Within r2SCAN meta-GGA, NiGe(001)/Ge(001) interface with Te substituted for Ge (1.03×10¹⁴ per cm²) (remark: the contact is strongly strained; an idealized interface; this method failed its lab check) is found to have a ΔE vs. main interface site (Ge site, Ge interior) of 2.45 eV, an E(Ge site, 7th Ge atomic layer) − E(main interface site) of 2.07 eV, a site energy when replacing a host atom in the third germanium atomic layer, with the main interface site taken as zero of 0.80 eV, an energy change on moving the impurity from the main interface site to a substitutional site in the second atomic layer of Ge of 0.32 eV, a ΔE vs. main interface site (Ge site, atomic layer 1 of Ge) of 0.14 eV and a relative energy (substituting for Ge in atomic layer 3 of NiGe, vs. main interface site) of 0.00 eV. Within r2SCAN with HSE06 band edges, a native As interstitial (Asᵢ) in ordered In₀.₁₂₅Ga₀.₈₇₅As (space group F-43m, #216) is found to have a ZPL (h⁺ capture at q = 0) of 0.75 eV and a reorganisation energy λ for hole capture by a centre of charge 0 of 0.64 eV. KCaAl2F9 (space group C2221) was studied in r2SCAN meta-GGA, where its E_hull equals 0.0 meV/atom, its energy of cohesion equals 5.25 eV atom⁻¹ and its ρ_calc equals 3.07 g/cm³. Within HSE06 hybrid DFT, V2WBr12 (space group C2/m) is found to have a size of the largest magnetic moment inside any vanadium atomic sphere of 1.83 Bohr magnetons. LaGaIrO6 (space group P-31c) was studied in r2SCAN meta-GGA, where its E_hull equals 11 meV/atom, its energy of cohesion equals 5.40 eV atom⁻¹, its ρ_calc equals 6.91 g/cm³ and its SOC-corrected formation energy equals -1.977 eV atom⁻¹. Cs₂IrOCl₅ (space group Cmcm, #63) was studied in r2SCAN+rVV10, where its energy offset ΔE to the next same-spin valence band equals 0.00 eV. Within DFT (PBEsol), Ga2Al3P5 (space group R3m) is found to have a heat of formation of -0.50 eV atom⁻¹. YPt₂Si₂ (space group I4/mmm, #139) was studied in PET-OMat-S (machine-learned potential), where its volume per atom equals 17.3 Å³ per atom.